DFT results

[r2SCAN] orthorhombic perovskite H3MgNa: density ρ = 1.52 g cm⁻³, energy relative to competing phases = -16 meV/atom, atomisation energy per atom = 2.26 eV atom⁻¹
[r2SCAN] C2Ca [#71]: density ρ = 2.17 g cm⁻³, atomisation energy per atom = 5.91 eV atom⁻¹; vs experiment: C2Ca (tetragonal, I4/mmm): density = 2.22 g/cm³ (298 K)
[r2SCAN+rVV10] BNa3P2 [#167]: density ρ = 1.77 g cm⁻³, energy relative to competing phases = 22 meV/atom, atomisation energy per atom = 3.25 eV atom⁻¹; vs experiment: BNa3P2 (monoclinic, P21/c): density = 1.696 g/cm³ (single crystal, X-ray density)
[PBE] antiperovskite Fe4N: density ρ = 7.24 g cm⁻³, energy relative to competing phases = 20 meV/atom, atomisation energy per atom = 5.02 eV atom⁻¹, electronic DOS g(EF) = 0.87 per eV per atom; vs experiment: density = 7.21 g/cm³ (roaldite, γ')